First-principles data

* matlockite-type barium fluorochloride in P4/nmm: HSE06 hybrid DFT formation energy per atom -3.46 eV per atom
* strontium nitride bromide in P6₃/mmc: r²SCAN+rVV10 formation energy per atom -1.56 eV per atom
* intermetallic CrIr₂Pd in R3̄m: SevenNet-l3i5 (machine-learned potential) formation energy per atom -0.07 eV per atom
* LiCu₃TiS₄ (lithium copper titanium sulfide) in P4̄3m: PBE0 formation energy per atom -1.00 eV per atom
* YAu2In2 in I4/mmm: vdW-DF3-opt2 formation energy per atom -0.50 eV per atom
* YMnRuC₂ (yttrium manganese ruthenium carbide) in I4̄m2: r2SCAN meta-GGA formation energy per atom -0.06 eV per atom
* Co₁₁Pt₄Ge (cobalt platinum germanide) in I4/mmm: r2SCAN meta-GGA formation energy per atom -0.09 eV per atom
* Ag₂MnTi₂S₆ (silver manganese titanium sulfide) in P3̄1m: r2SCAN meta-GGA formation energy per atom -1.02 eV per atom